According to r²SCAN, LaScAgGa (space group F-43m) has an interband ε2 (3 eV) of 17 and an interband ε2 (5 eV) of 6.2.
At the r²SCAN level, CaMgPtSn (space group No. 36) shows an interband ε2 (3 eV) of 14 and an interband ε2 (5 eV) of 4.5.
According to r²SCAN, Sc3AuSi3 (space group No. 12) has an interband ε2 (3 eV) of 14 and an interband ε2 (5 eV) of 10.
At the r²SCAN level, Ni2PtAu (space group No. 123) shows an interband ε2 (0.5 eV) of 126, an interband ε2 (0.75 eV) of 65, an interband ε2 (1 eV) of 42, an interband ε2 (1.25 eV) of 34, an interband ε2 (1.5 eV) of 28 and an interband ε2 (2 eV) of 16.